First-principles data

Q: What does PBEsol+DMFT give for Sr4Ni3As (Pmm2)?
A: The electronic specific heat coefficient Cel/T is 13.472 mJ/(mol K²).

Q: What does PBEsol+DMFT give for TiHfGa6 (P4/mmm) (on the lattice of ScHfGa6)?
A: The electronic specific heat coefficient Cel/T is 13.016 mJ/(mol K²).

Task: estimate the PBEsol+DMFT result for Nb2Ga (I4/mmm).
Answer: electronic specific heat coefficient Cel/T 8.739 mJ/(mol K²)

Task: estimate the PBEsol+DMFT result for NiTlSe (C2/m).
Answer: electronic specific heat coefficient Cel/T 2.616 mJ/(mol K²)

Task: estimate the PBEsol+DMFT result for LaNbB4 (P6/mmm).
Answer: electronic specific heat coefficient Cel/T 2.070 mJ/(mol K²)

Task: estimate the PBEsol+DMFT result for NiZnGaAl (F-43m).
Answer: electronic specific heat coefficient Cel/T 5.236 mJ/(mol K²)

Q: What does PBEsol+DMFT give for Sr2IrNi (R3m)?
A: The electronic specific heat coefficient Cel/T is 13.308 mJ/(mol K²).

Q: What does PBEsol+DMFT give for Y5Rh2O12 (C2/m) (P = 8 GPa)?
A: The electronic specific heat coefficient Cel/T is 70.78 mJ/(mol K²).

Task: estimate the PBEsol+DMFT result for BaLaNiO4 (Cmcm).
Answer: electronic specific heat coefficient Cel/T 7.567 mJ/(mol K²)

Q: What does PBEsol+DMFT give for NbS2 (P63/mmc) (started as P63/mmc)?
A: The electronic specific heat coefficient Cel/T is 5.229 mJ/(mol K²).
When NbS2 (phase not stated) is measured, the Sommerfeld coefficient is 10.71 mJ/(mol K²).

Q: What does PBEsol+DMFT give for the (100) surface of Hf4Fe (I4/m) (7.7 Å film)?
A: The electronic specific heat coefficient Cel/T is 19.285 mJ/(mol K²).

Q: What does PBEsol+DMFT give for the (0001) facet of RhNi3 (P6_3/mmc) (4.1 Å thick film)?
A: The electronic specific heat coefficient Cel/T is 82.28 mJ/(mol K²).

Task: estimate the PBEsol+DMFT result for diiron boride (Fe2B) (I4/mcm) (biaxially strained by +2.4% in the (001) plane, cell otherwise fixed).
Answer: electronic specific heat coefficient Cel/T 46.44 mJ/(mol K²)
Experimentally, unstrained Fe2B (I4/mcm) has a Sommerfeld coefficient of 10.641 mJ/(mol K²).

Q: What does PBEsol+DMFT give for La3NiAl5 (P-62m)?
A: The electronic specific heat coefficient Cel/T is 10.278 mJ/(mol K²).

Task: estimate the PBEsol+DMFT result for Ti5Co4Pt (P4/mmm).
Answer: electronic specific heat coefficient Cel/T 45.10 mJ/(mol K²)

Task: estimate the PBEsol+DMFT result for molybdenum disilicide (MoSi2) (Cmcm).
Answer: electronic specific heat coefficient Cel/T 2.838 mJ/(mol K²)
Experiment gives MoSi2 (I4/mmm) a Sommerfeld coefficient of 0.57 mJ/(mol K²) (low-temperature specific heat).

Task: estimate the PBEsol+DMFT result for Sc3CoCu2 (Cmmm).
Answer: electronic specific heat coefficient Cel/T 12.960 mJ/(mol K²)

Q: What does PBEsol+DMFT give for Sr2IrCoSi2 (P-4m2)?
A: The electronic specific heat coefficient Cel/T is 7.176 mJ/(mol K²).

Task: estimate the PBEsol+DMFT result for Lu2CuO4 (I4/mmm).
Answer: electronic specific heat coefficient Cel/T 3.633 mJ/(mol K²)

Task: estimate the PBEsol+DMFT result for Sc3Ti5P8 (R-3m).
Answer: electronic specific heat coefficient Cel/T 19.49 mJ/(mol K²)

Task: estimate the PBEsol+DMFT result for the (10-10) surface of NiAuIn2 (P-3m1) (3.6 Å film).
Answer: electronic specific heat coefficient Cel/T 6.816 mJ/(mol K²)

Task: estimate the PBEsol+DMFT result for 1T''-vanadium ditelluride (VTe2) (C2/m) (under +3.6% shear between [100] and [010]).
Answer: electronic specific heat coefficient Cel/T 9.411 mJ/(mol K²)

Task: estimate the PBEsol+DMFT result for the (110) surface of MnCo2Ga8 (Cmmm) (12.8 Å film).
Answer: electronic specific heat coefficient Cel/T 46.71 mJ/(mol K²)

Task: estimate the PBEsol+DMFT result for Ni4Sn3Sb (C2/m).
Answer: electronic specific heat coefficient Cel/T 10.520 mJ/(mol K²)

Task: estimate the PBEsol+DMFT result for RuPt (R-3m).
Answer: electronic specific heat coefficient Cel/T 8.884 mJ/(mol K²)

Task: estimate the PBEsol+DMFT result for niobium monoxide (NbO) (P4/nmm).
Answer: electronic specific heat coefficient Cel/T 3.994 mJ/(mol K²)
When NbO (ordered defect NaCl, Pm-3m) is measured, the Sommerfeld coefficient is 2.48 mJ/(mol K²).

Q: What does PBEsol+DMFT give for Hf2PdCu (P4/mmm)?
A: The electronic specific heat coefficient Cel/T is 9.216 mJ/(mol K²).

Task: estimate the PBEsol+DMFT result for SrFeB (P4/nmm).
Answer: electronic specific heat coefficient Cel/T 17.760 mJ/(mol K²)

Task: estimate the PBEsol+DMFT result for Fe5Si (P-62m).
Answer: electronic specific heat coefficient Cel/T 56.136 mJ/(mol K²)

Q: What does PBEsol+DMFT give for CoTi (P4/mmm) (lattice parameters set to CoMn values)?
A: The electronic specific heat coefficient Cel/T is 11.338 mJ/(mol K²).

Q: What does PBEsol+DMFT give for FeAlSn (I4mm)?
A: The electronic specific heat coefficient Cel/T is 33.36 mJ/(mol K²).

Task: estimate the PBEsol+DMFT result for the (100) facet of YNiZnSi2 (I-4m2) (5.9 Å thick film).
Answer: electronic specific heat coefficient Cel/T 9.235 mJ/(mol K²)